First-principles data

1. RaNb5O8 (radium niobium oxide) in P4/m, no. 83: r2SCAN mean atomic volume 13 Å^3/atom
2. AgScSi2O6 in C2/c, no. 15: HSE06 calculated band gap 4.7 eV
3. 1:2 ordered perovskite barium magnesium tantalate: r2SCAN elastic constant C11 275 GPa, elastic constant C12 85.4 GPa, elastic constant C13 75.9 GPa, elastic constant C33 288 GPa, elastic constant C44 81.9 GPa, elastic constant C14 13.4 GPa
4. YbNiAl intermetallic in P-62m, no. 189: r2SCAN a-axis plasma energy 2.6 eV, plasma energy along the c axis 3.9 eV
5. Y6Ru5Ag, (001) film, about 7 Å thick ({110} on the underlying cubic axes), with Fe for the outermost Ru: HSE06 calculated band gap 0.0 eV
6. GaAlP2S8 in P222, no. 16, negative charge carriers (e⁻): HSE06 + SOC maximum power factor divided by relaxation time at room temperature 13 ×10¹⁰ W/(m K² s), maximum power factor divided by relaxation time at 600 K 18 ×10¹⁰ W/(m K² s), maximum power factor divided by relaxation time at 900 K 23 ×10¹⁰ W/(m K² s)
7. Ta6RhPt5 intermetallic in Immm, no. 71: PBEsol mean atomic volume 16 Å^3/atom
8. KTl3(CO3)4 in R32, no. 155: r2SCAN unscreened free-carrier plasma energy ħω_p 1.78 eV, smallest principal Drude plasma energy ħω_p 1.59 eV, lowest plasmon energy 1.29 eV, transparency bandwidth above the plasmon resonance 0.83 eV, solar absorptance at zero transmittance 80 %, visible transmittance T_vis at a film thickness of 10 nm 80 %
9. BaMnV2O8 (barium manganese vanadium oxide) in C2/m, no. 12: r2SCAN+U (remark: without LO-TO splitting) highest-frequency Γ mode without LO–TO splitting 953 1/cm
10. ZrTiN2O in Fmm2, no. 42: RPA@r2SCAN energy relative to the composition-weighted average of Zr2N2O and Ti2N2O in their I4/mmm forms 28.95 meV per atom
11. (010)-oriented Bi2O(SO4)2 surface in P-1, no. 2, top layer O, then a half layer of O, a half layer of O and Bi, from the bulk band edges: HSE06 surface IP 9.1 eV
12. Sc4AgIn2Ga intermetallic in R-3m, no. 166: r2SCAN shear modulus 27.7 GPa, Young's modulus 74.3 GPa, transverse contraction ratio 0.34, volumetric mass density 5.82 g cm⁻³, inverse volume compressibility 79.0 GPa, universal elastic anisotropy index 5.7
13. FeCu6Zn5 intermetallic in Cmmm, no. 65: r2SCAN + SOC spin magnetization μ₀M 0.25 T
14. HgInGaSe4 (mercury indium gallium selenide) in I-4, no. 82: HSE06 calculated band gap 1.7 eV
15. cubic SrZrO3(110) covered by rhombohedral BaTiO3(11-20): r2SCAN+rVV10 with HSE06 band edges VBM of the film relative to the substrate -0.04 eV, CBM of the film relative to the substrate -1.22 eV
16. Mn2FeRu intermetallic in Pmm2, no. 25, external pressure of 4 GPa: PET-OMat-S (machine-learned potential) minimum optical phonon frequency ω_min at the Γ point (imaginary modes negative) 153.2 1/cm
17. YbTe2 (ytterbium telluride) in P4/nmm, no. 129: HSE06 calculated band gap 0.0 eV
18. CsK2GaSb2 (cesium potassium gallium antimonide) in Ibam, no. 72: r2SCAN+rVV10 E above hull 43 meV per atom, cohesive energy Ec 2.40 eV atom⁻¹, volumetric mass density 3.66 g cm⁻³, DFT+SOC formation energy -0.524 eV atom⁻¹
19. Ba2Sr4Se3Te3 in C2/m, no. 12: PET-OMat-S (machine-learned potential) bulk modulus K 34 GPa
20. Ni2IrZn4 in I4/mmm: r2SCAN bulk modulus K 157 GPa
21. CaLaMgAl2Si3O12(OH) in P21/m, at 300 K: r2SCAN lattice thermal conductivity (kL) 3.3 W/mK, lattice thermal conductivity κl in the absence of isotopic disorder 3.3 W/mK, κph with boundary scattering for 100 nm grains 2.6 W/mK, lattice thermal diffusivity αL 1.3 mm²/s, isochoric volumetric heat capacity 2.53 MJ/(m³ K), heat-capacity-weighted anharmonic linewidth-to-frequency ratio in percent 1.8
22. CsPH2 in Imm2, no. 44: r2SCAN+rVV10 shifted to the HSE06 gap refractive index at 589 nm for light polarized along a 1.77, refractive index along the b axis at 589 nm 1.90, RI at 589 nm (along c) 1.81
23. Ba2Ag5AmS6 in C2/m: r2SCAN heat of formation -1.2 eV atom⁻¹
24. NiAs-type BaO in P63/mmc, +1.2% uniaxial strain along [1-100]: SCAN calculated band gap 2.9 eV [experimental value: unstrained BaO (Fm-3m): band gap = 4.2 eV (single crystal)]
25. gallium nitride (GaN), Sc–Cd defect pair (ScGa–CdGa): r2SCAN transition level ε(0/-1) measured from the VBM 0.20 eV
26. La2Pd4ZnAs3 (lanthanum palladium zinc arsenide) in P-4m2, no. 115: r2SCAN La 5d PDOS per atom integrated over occupied states 2.1, centre of gravity of the occupied La 5d states with respect to the Fermi energy -2.64 eV, La 4f PDOS per atom integrated over occupied states 0.2, centre of gravity of the occupied La 4f states with respect to the Fermi energy -1.99 eV, Pd 4d PDOS per atom integrated over occupied states 9.3, centre of gravity of the occupied Pd 4d states with respect to the Fermi energy -3.49 eV
27. molybdenum disilicide (MoSi2) in P4/mmm, no. 123, at the lattice parameters of MoAl2: MS-B86bl density of electronic states g(E) within roughly 0.2 eV on either side of the Fermi level 0.592 states/eV per atom
28. amorphous Si44Ta29Mg27 oxide: HSE06 (remark: a learned potential made the glass) calculated electronic gap counting tail states 4.868 eV
29. Sc3CoP2 (scandium cobalt phosphide) in Pnma, no. 62: r2SCAN total magnetic moment per atom 0.0 μ_B/atom
30. Zr3Ir2Sn3 in P-62m: r2SCAN (remark: metallic, and in good metals electrons carry most of the heat) B/G 2.55, longitudinal sound velocity 4.49 km s⁻¹, transverse sound velocity 2.28 km s⁻¹, average sound speed v_avg 2.56 km s⁻¹, Debye characteristic temperature 279 K, κL,min 0.68 W/mK
31. 2L-Zr5P2S4: r2SCAN+rVV10 out-of-plane interlayer force constant per unit area 57.5 GPa/nm, shear stiffness Ks 16.3 GPa/nm, vertical distance between the layers' facing surface atoms 2.928 Å
32. In(101)–HfC(001) (rock salt type) interface: r2SCAN+rVV10 interface separation energy 1.59 J/m2, work of adhesion (capped at twice the metal surface energy) 1.03 J/m2, Young contact angle θY 0 °, interfacial separation 2.45 Å